DFT results

santarosaite (CuB2O4), (110) surface, O-terminated, with B beneath, from the bulk band edges
functional: DFT-HSE06
conduction band minimum below the vacuum level: 4.99 eV

amorphous Si58H42 at 1.797 g/cm³
functional: r²SCAN+rVV10
remark: a learned potential made the glass
E-modulus: 49.367 GPa
mean number of nearest neighbours: 3.986
mean nearest-neighbour bond distance: 2.342 angstrom
formation energy per atom (E_form): 0.169 eV/atom
pressure: 0.821 GPa

Mg2GeBr6 [P-31m]
functional: r²SCAN+rVV10
d_NN(Mg–Br): 2.68 angstrom
d_NN(Ge–Br): 2.80 angstrom

ZnMn3O7 [R-3]
functional: r²SCAN+U
avg. Bader vol. (Zn): 10.6 Å³
avg. Bader vol. (Mn): 6.7 Å³
avg. Bader vol. (O): 12.4 Å³

La4Ni2Rh [Fdd2, No. 43]
functional: DFT-r2SCAN
plasma frequency ω_p: 2.2 eV
root-mean-square Fermi velocity: 0.22 ×10⁶ m/s
density of states at the Fermi level for both spins: 0.97 per eV per atom
electron-phonon coupling strength: 1.39
transport electron-phonon coupling constant: 1.34
λ_tr-weighted median phonon energy: 6.9 meV

Rb2ScInTe4 [I-42m, No. 121]
functional: r²SCAN+rVV10 shifted to the HSE06 gap
static index of refraction (electronic only): 2.46
clamped-ion dielectric permittivity ε(∞): 6.07
refractive index at a wavelength of 589 nm: 2.71
Δn (long-wavelength limit): 0.240
birefringence at 589 nm: 0.344
V_d: 6.6

Co9InSn2 [P4/mmm, No. 123]
functional: DFT-PBEsol
formation energy: 0.13 eV/atom

Mg2Zr3PdPt2Al [Amm2, No. 38]
functional: DFT-r2SCAN
bulk modulus B_0: 129 GPa

Ta3MnAl2C [Fd-3m, No. 227]
functional: DFT-r2SCAN
avg. Bader vol. (Ta): 15.4 Å³
avg. Bader vol. (Mn): 19.3 Å³
avg. Bader vol. (Al): 11.0 Å³
avg. Bader vol. (C): 11.4 Å³

Sc2MnAg [P4/mmm, No. 123]
functional: DFT-r2SCAN
reflectivity at 450 nm: 36 %
reflectivity at 550 nm: 41 %
reflectivity at 633 nm: 49 %
reflectivity at 650 nm: 49 %

Sr2NbN3 [C2/c, No. 15], C at the N position, 4e site (0, 0.59, 0.25)
functional: r²SCAN with HSE06 band edges
emission FWHM at room temperature for electron capture in charge state 0: 0.39 eV

MgPd3B [P4/mbm, No. 127]
functional: DFT-r2SCAN
V_zz at the Mg nucleus: 1.28 ×10²¹ V/m²
asymmetry parameter of the electric field gradient at Mg: 0.38
absolute value of the nuclear quadrupole coupling constant of magnesium: 6.18 MHz
highest nuclear quadrupole resonance frequency of magnesium: 1.80 MHz
V_zz at the B nucleus: 0.22 ×10²¹ V/m²
asymmetry parameter of the electric field gradient at B: 0.00

KDyS2 [R-3m, No. 166], hole-type charge carriers
functional: DFT-HSE06
thermoelectric power at 900 K and a carrier density of 1e+18 cm⁻³: 712 μV/K
thermoelectric power at 900 K and a carrier density of 1e+19 cm⁻³: 514 μV/K
thermoelectric power at 900 K and a carrier density of 1e+20 cm⁻³: 319 μV/K
thermoelectric power at 900 K and a carrier density of 1e+21 cm⁻³: 148 μV/K

SrPbF6 [R-3, No. 148]
functional: r²SCAN+D3(BJ)
formation energy: -2.98 eV/atom

HfP2O6F2 [P-3m1, No. 164], n-type carriers
functional: r²SCAN+SOC
thermoelectric power at 900 K and a carrier density of 1e+18 cm⁻³: -684 μV/K
thermoelectric power at 900 K and a carrier density of 1e+19 cm⁻³: -486 μV/K
thermoelectric power at 900 K and a carrier density of 1e+20 cm⁻³: -289 μV/K
thermoelectric power at 900 K and a carrier density of 1e+21 cm⁻³: -106 μV/K

HfZr2NbZn8 [R3m, No. 160]
functional: DFT-r2SCAN
V_zz at the Hf nucleus: 4.84 ×10²¹ V/m²
asymmetry parameter of the electric field gradient at Hf: 0.00
absolute value of the nuclear quadrupole coupling constant of hafnium: 394 MHz
highest nuclear quadrupole resonance frequency of hafnium: 84.5 MHz
V_zz at the Nb nucleus: 4.31 ×10²¹ V/m²
asymmetry parameter of the electric field gradient at Nb: 0.00